Task: estimate the r2SCAN meta-GGA result for BaSrCaWO₆ (P1̄, No. 2).
Answer: 5p orbital population per Ba atom (occupied states) 5.9, normalized first moment of the occupied Ba 5p projected density of states about the VBM -10.26 eV, 5d orbital population per W atom (occupied states) 3.0, normalized first moment of the occupied W 5d projected density of states about the VBM -3.74 eV, 2p orbital population per O atom (occupied states) 5.1 and normalized first moment of the occupied O 2p projected density of states about the VBM -1.69 eV

Q: What does r2SCAN+rVV10 give for SnH₅C₂PO₃ (Cc, No. 9)?
A: The 5s orbital population per Sn atom (occupied states) is 1.7, the normalized first moment of the occupied Sn 5s projected density of states about the VBM is -3.15 eV, the 5p orbital population per Sn atom (occupied states) is 1.1, the normalized first moment of the occupied Sn 5p projected density of states about the VBM is -2.95 eV, the 1s orbital population per H atom (occupied states) is 0.7 and the normalized first moment of the occupied H 1s projected density of states about the VBM is -5.03 eV.

Q: What does r2SCAN meta-GGA give for SrSbO2Cl (Cmcm)?
A: The 3p orbital population per Cl atom (occupied states) is 5.7 and the normalized first moment of the occupied Cl 3p projected density of states about the VBM is -2.76 eV.

Task: estimate the r2SCAN meta-GGA result for Y2CuGa5 (I4mm).
Answer: 4d orbital population per Y atom (occupied states) 2.3, Y 4d-band center vs. EF (occupied states) -2.30 eV, 3d orbital population per Cu atom (occupied states) 9.7, Cu 3d-band center vs. EF (occupied states) -3.09 eV, 4s orbital population per Ga atom (occupied states) 1.1 and Ga 4s-band center vs. EF (occupied states) -6.23 eV

Task: estimate the r2SCAN+rVV10 result for Tl4GaBr5 (I4/mmm).
Answer: 6s orbital population per Tl atom (occupied states) 1.9, normalized first moment of the occupied Tl 6s projected density of states about the VBM -4.11 eV, 6p orbital population per Tl atom (occupied states) 0.8, 4s orbital population per Ga atom (occupied states) 1.9, normalized first moment of the occupied Ga 4s projected density of states about the VBM -3.38 eV and 4p orbital population per Ga atom (occupied states) 0.9

Q: What does r2SCAN meta-GGA give for ordered Ba₀.₅Ca₀.₅Zn (Amm2, No. 38)?
A: The 5p orbital population per Ba atom (occupied states) is 6.0, the Ba 5p-band center vs. EF (occupied states) is -14.12 eV, the 3d orbital population per Zn atom (occupied states) is 10 and the Zn 3d-band center vs. EF (occupied states) is -7.33 eV.

Task: estimate the r2SCAN meta-GGA result for La₂Cu₃Si₃ (Amm2, No. 38).
Answer: 5d orbital population per La atom (occupied states) 2.3, La 5d-band center vs. EF (occupied states) -2.61 eV, 4f orbital population per La atom (occupied states) 0.2, La 4f-band center vs. EF (occupied states) -1.91 eV, 3d orbital population per Cu atom (occupied states) 9.7 and Cu 3d-band center vs. EF (occupied states) -3.47 eV

Q: What does r2SCAN+U give for InMoO₄ (C2/c, No. 15)?
A: The 5s orbital population per In atom (occupied states) is 0.5, the normalized first moment of the occupied In 5s projected density of states about the VBM is -6.33 eV, the 5p orbital population per In atom (occupied states) is 0.7, the normalized first moment of the occupied In 5p projected density of states about the VBM is -5.04 eV, the 4d orbital population per Mo atom (occupied states) is 3.5 and the normalized first moment of the occupied Mo 4d projected density of states about the VBM is -4.76 eV.

Q: What does r2SCAN meta-GGA give for Mg₃PtAg (Cmcm, No. 63)?
A: The 5d orbital population per Pt atom (occupied states) is 9.5, the Pt 5d-band center vs. EF (occupied states) is -3.21 eV, the 4d orbital population per Ag atom (occupied states) is 9.9 and the Ag 4d-band center vs. EF (occupied states) is -5.58 eV.

Q: What does r2SCAN meta-GGA give for Li₄ScIn₃Si₈O₂₄ (P2, No. 3)?
A: The 3p orbital population per Si atom (occupied states) is 0.9, the normalized first moment of the occupied Si 3p projected density of states about the VBM is -4.15 eV, the 2p orbital population per O atom (occupied states) is 5.1 and the normalized first moment of the occupied O 2p projected density of states about the VBM is -2.32 eV.

Task: estimate the r2SCAN meta-GGA result for Ti₂Pd₅ (C2/c, No. 15).
Answer: 3d orbital population per Ti atom (occupied states) 2.7, Ti 3d-band center vs. EF (occupied states) -2.38 eV, 4d orbital population per Pd atom (occupied states) 9.3 and Pd 4d-band center vs. EF (occupied states) -3.37 eV

Q: What does r2SCAN meta-GGA give for FeSeS (P2₁3, No. 198)?
A: The 3d orbital population per Fe atom (occupied states) is 6.9, the normalized first moment of the occupied Fe 3d projected density of states about the VBM is -0.91 eV, the 4p orbital population per Se atom (occupied states) is 4.2, the normalized first moment of the occupied Se 4p projected density of states about the VBM is -4.05 eV, the 3p orbital population per S atom (occupied states) is 4.4 and the normalized first moment of the occupied S 3p projected density of states about the VBM is -4.32 eV.